First-principles data

r2SCAN+U shifted to the HSE06 gap run on BiFeVO5 (space group P-1) finished: index of refraction at 589 nm for light polarized 50° from the c-axis = 2.33, real part of the refractive index at 589 nm with the electric field 27° off the b axis = 2.41, refractive index n at 38° from [100] (λ = 589 nm) = 2.46
r2SCAN shifted to the HSE06 gap run on Ca3Cu3As4O16 (space group No. 14) finished: refractive index n at 11° from [100] (λ = 589 nm) = 1.74, index of refraction for b-polarized light (589 nm) = 1.80, index of refraction at 589 nm for light polarized 16° from the c-axis = 1.82
r2SCAN+rVV10 shifted to the HSE06 gap run on ZrUAcS6 (space group No. 163) finished: refractive index at 589 nm (E ⊥ c) = 2.70, refractive index nc at 589 nm = 2.54
r2SCAN+rVV10 shifted to the HSE06 gap run on Ca2GeSe4 (space group No. 62) finished: index of refraction along a at a wavelength of 589 nm = 2.39, index of refraction for b-polarized light (589 nm) = 2.36, refractive index nc at 589 nm = 2.48
r2SCAN shifted to the HSE06 gap run on PaBiSi2O8 (space group No. 119) finished: refractive index at 589 nm (E ⊥ c) = 2.06, refractive index nc at 589 nm = 2.11
r2SCAN+U shifted to the HSE06 gap run on FeLuSr3O6 (space group No. 167) finished: refractive index at 589 nm (E ⊥ c) = 1.98, refractive index nc at 589 nm = 2.08
r2SCAN shifted to the HSE06 gap with spin–orbit coupling run on Y2GeAt2 (space group R-3m) finished: refractive index at 589 nm (E ⊥ c) = 2.10, refractive index nc at 589 nm = 3.48
r2SCAN+U shifted to the HSE06 gap run on ZrMnCa2O6 (space group No. 14) finished: index of refraction at 589 nm for light polarized 7° from the c-axis = 2.27, refractive index nearly perpendicular to (100) at a wavelength of 589 nm = 2.28, index of refraction for b-polarized light (589 nm) = 2.29
r2SCAN shifted to the HSE06 gap run on Ba3Mn3N5 (space group P-1) finished: index of refraction at 589 nm for light polarized 44° from the c-axis = 3.37, refractive index n at 41° from [100] (λ = 589 nm) = 3.24, real part of the refractive index at 589 nm with the electric field 25° off the b axis = 4.06
r2SCAN shifted to the HSE06 gap run on Nb2Sr4O9 (space group No. 2) finished: RI at 589 nm (close to the ab-plane normal) = 2.05, refractive index n at 29° from [100] (λ = 589 nm) = 2.08, real part of the refractive index at 589 nm with the electric field 59° off the b axis = 2.09
r2SCAN+U shifted to the HSE06 gap run on PaCo2Tl3O6 (space group No. 12) finished: RI at 589 nm (close to the ab-plane normal) = 2.99, index of refraction for b-polarized light (589 nm) = 3.55, refractive index n at 3° from [100] (λ = 589 nm) = 3.62
r2SCAN shifted to the HSE06 gap run on AgPb2PuO6 (space group R3) finished: refractive index at 589 nm (E ⊥ c) = 3.05, refractive index nc at 589 nm = 2.97